{"formula": "Fr₂NiH₃F", "sg": "Fmm2", "xc": "DFT-HSE06", "volume of the conventional unit cell (28 atoms) [Å³]": 690.7}
{"formula": "beryllium zinc tin arsenide (BeZnSn₂As₄)", "sg": "I4̄", "xc": "DFT-r2SCAN", "volume of the conventional unit cell (Z = 2) [Å³]": 379.4, "volume per atom [Å³]": 23.71}
{"formula": "Tm₂Pr₃Fe₂ intermetallic", "sg": "C2/c", "xc": "DFT-PBE", "volume of the conventional unit cell (Z = 4) [Å³]": 730.2}
{"formula": "Ta₂FeCoPd₄ intermetallic", "sg": "Cmmm", "xc": "DFT-r2SCAN", "volume of the conventional unit cell [Å³]": 232.0, "number of formula units Z": 2}
{"formula": "HfRh₂Cu intermetallic", "sg": "P4/mmm", "xc": "PET-MAD-S 1.6 (machine-learned potential)", "volume of the conventional unit cell (Z = 1) [Å³]": 58.20, "volume per atom [Å³]": 14.55}
{"formula": "cubic lanthanum oxyfluoride", "sg": "F4̄3m", "xc": "DFT-r2SCAN", "volume of the conventional unit cell [Å³]": 189.6, "number of atoms in the cell": 12}
{"formula": "indium molybdenum nitride (InMoN₂)", "sg": "R3̄m", "xc": "DFT-r2SCAN", "volume of the conventional unit cell (hexagonal axes, 12 atoms) [Å³]": 158.4}
{"formula": "diniobium carbide", "sg": "P3̄m1", "xc": "DFT-r2SCAN", "volume of the conventional unit cell [Å³]": 42.36, "number of atoms in the cell": 3}
{"formula": "nickel gold silver antimonide (Ni₂AuAgSb₄)", "sg": "P2/m", "xc": "BEEF-vdW", "volume of the conventional unit cell [Å³]": 172.2, "number of formula units Z": 1}
{"formula": "ordered Sn₀.₅Ge₀.₅F₂", "sg": "C2", "xc": "optB86b-vdW", "volume of the conventional unit cell [Å³]": 199.3, "number of atoms in the cell": 12}
{"formula": "Fe₂NiGa inverse Heusler alloy", "xc": "DFT-r2SCAN", "volume of the conventional unit cell (16 atoms) [Å³]": 187.4}
{"formula": "manganese arsenide (MnAs₃)", "sg": "Im3̄", "xc": "DFT-r2SCAN", "volume of the conventional unit cell (32 atoms) [Å³]": 662.4, "volume per atom [Å³]": 20.70}
{"formula": "lithium palladium hydride (LiPdH₂)", "sg": "P6₃/mmc", "xc": "DFT-r2SCAN", "volume of the conventional unit cell [Å³]": 72.48, "number of atoms in the cell": 8}
{"formula": "K2MgU2Te6", "sg": "C2/m", "xc": "r²SCAN+rVV10", "volume of the conventional unit cell [Å³]": 817.5, "number of atoms in the cell": 22}
{"formula": "HfOs intermetallic", "sg": "Pm3̄m", "xc": "DFT-r2SCAN", "volume of the conventional unit cell [Å³]": 34.00, "number of formula units Z": 1}
{"formula": "sodium manganese oxide (Na₂MnO₃)", "sg": "C2/m", "xc": "DFT-r2SCAN", "remark": "not the ground state", "volume of the conventional unit cell (24 atoms) [Å³]": 245.7}